Calculations on cubic KNbO3 (Pm-3m) with HSE06 (remark: doubtful: two programs disagree under PBEsol) yield a k (193 nm) of 1.226.